Calculated properties

Calculations on La2Sn2O7 in P21/c with a fit to the RPA's screening (on r2SCAN's bands) yield an inverse range of the screening of 1.32 Å⁻¹.
Calculations on anti-Ruddlesden-Popper Ca4Sb2O in I4/mmm, no. 139 with a fit to the RPA's screening (on r2SCAN's bands) yield an inverse range of the screening of 1.20 Å⁻¹.
Calculations on TlNdS2 in R-3m with a fit to the RPA's screening (on r2SCAN's bands) yield an inverse range of the screening of 1.22 Å⁻¹.
With a fit to the RPA's screening (on r2SCAN's bands), we obtain for MgSe in P4222, no. 93 an inverse range of the screening of 1.11 Å⁻¹.
With a fit to the RPA's screening (on r2SCAN's bands), we obtain for cubic KTaO3 an inverse range of the screening of 1.40 Å⁻¹.
Calculations on PbZrO4 in I41/a with a fit to the RPA's screening (on r2SCAN's bands) yield an inverse range of the screening of 1.42 Å⁻¹.
With a fit to the RPA's screening (on r2SCAN's bands), we obtain for Sr2Sn2V4WMoO22 in P1, no. 1 an inverse range of the screening of 1.32 Å⁻¹.